## VWCu2 (space group Cmmm)
DFT-PBEsol results
ρ(300 K): 21.8 μΩ·cm

## Sr2Au4Ge3Sb (space group P-4m2)
DFT (r2SCAN) results
unsigned quadrupole coupling constant (QCC) of Sb: 139 MHz
highest NQR transition frequency for Sb: 41.6 MHz

## BaInAsO (space group Pmc21), holes
r²SCAN + SOC results
remark: The undoped crystal's own electrons and holes change the coefficient by 10 μV/K or more up to 10¹⁸ per cm³ at 600 K and up to 10¹⁹ at 900 K, and the second set's often at heavier doping and lower temperature too. Those values hang on the gap, and on giving electrons and holes the same relaxation time. r2SCAN usually makes a gap too narrow. HSE06 gives these bands a gap of 1.08 eV
thermoelectric power at room temperature and a carrier density of 1e+18 cm⁻³: 509 μV/K
thermoelectric power at room temperature and a carrier density of 1e+19 cm⁻³: 314 μV/K
thermoelectric power at room temperature and a carrier density of 1e+20 cm⁻³: 141 μV/K
thermoelectric power at room temperature and a carrier density of 1e+21 cm⁻³: 30 μV/K

## Sr6MnN5 (space group P63/mcm)
DFT (r2SCAN) results
remark: without LO-TO splitting
highest phonon wavenumber at q = 0 (without LO–TO splitting): 702 cm⁻¹

## Ti4Rh2Pd3 (space group C2/m)
DFT (r2SCAN) results
formation energy per atom: -0.64 eV atom⁻¹

## PbCoF4 (space group I41/a)
r²SCAN+U results
me* (∥ ab): 1.5 m₀
electron effective mass along c: 13 m₀

## Sb (space group I41/amd)
r²SCAN+rVV10 results
optical absorption per unit volume of a small spherical particle in water between 400 and 700 nm: 7.6 μm²/μm³
optical absorption per unit volume of a small spherical particle in water between 700 and 1350 nm: 1.2 μm²/μm³

## Fe2Au5Si (space group Pbam), at the lattice parameters of Fe2Rh5Si
DFT-PBEsol results
computed E_gap: 0.00 eV

## HfZrN2O (space group I4mm), +1.5% uniaxial strain along [110]
MACE-MPA-0 (machine-learned potential) results
strain energy per atom: 2.398 meV atom⁻¹
axial stress under uniaxial loading (tensile positive): 2.881 GPa

## InAl3P4 (space group P-43m), interstitial P
r²SCAN with HSE06 band edges results
remark: further charges may be stable
ZPL (h⁺ capture at q = -1): 1.56 eV
relaxation energy for hole capture in charge state -1: 0.25 eV
average phonon energy ⟨ħω⟩ for hole trapping at a defect of charge -1: 41 meV
HR factor S, lower limit (h⁺ capture, charge state -1): 6.0
classical NMP hole-capture barrier (initial charge state -1): 1.75 eV
PL peak position for radiative hole capture by the -1 charge state: 1.31 eV

## Co4Ni2Pd3 (space group C2/m)
DFT (r2SCAN) results
electron occupation of the 3d subshell per cobalt atom: 7.7
band center ε_3d − EF of occupied Co states: -2.81 eV
electron occupation of the 3d subshell per nickel atom: 8.8
band center ε_3d − EF of occupied Ni states: -2.05 eV
electron occupation of the 4d subshell per palladium atom: 9.3
band center ε_4d − EF of occupied Pd states: -3.42 eV

## Si–Sc–Y–Al–O glass (13.4 at.% Si, 10.1 at.% Sc, 7.5 at.% Y, 6.3 at.% Al and 62.7 at.% O)
hybrid DFT (HSE06) results
remark: a learned potential made the glass
computed band gap Eg including band-tail states: 5.596 eV

## K2GeF6 (space group P63mc)
DFT (r2SCAN) results
remark: signs depend on the cell's orientation
ionic Pockels tensor component r13^ion: -0.20 pm/V
ionic Pockels tensor component r51^ion: -0.07 pm/V
ionic Pockels tensor component r33^ion: -0.09 pm/V

## Ba4PIBr4 (space group Cm)
DFT (LDA) results
hole effective mass (harmonic mean over directions): 2.580 m₀

## LiSm2FeO6 (space group R-3)
hybrid DFT (HSE06) results
remark: 4f levels left out
computed E_gap: 2.65 eV

## Ir6CuGa5 (space group Cmmm)
DFT (r2SCAN) results
mean Bader effective charge QB of Ir: -0.81 e
mean Bader effective charge QB of Cu: 0.35 e
mean Bader effective charge QB of Ga: 0.91 e